Computed values

[LDA] orthorhombic Hg4STe3 in Amm2 (remark: doubtful: it includes the strain energy of another functional's geometry): formation energy = -0.12 eV/atom
[r2SCAN+rVV10] monoclinic WSi2O7 in C2: formation energy = -2.75 eV/atom